Computed values

Q: What does DFT-HSE06 give for CaZn(SeO3)2 in P21/c?
A: The calculated E_g (direct) is 5.58 eV.

Q: What does DFT-HSE06 give for monoclinic ordered Cs₀.₅Na₀.₅BeCl₃ in C2/c?
A: The calculated E_g (direct) is 7.05 eV.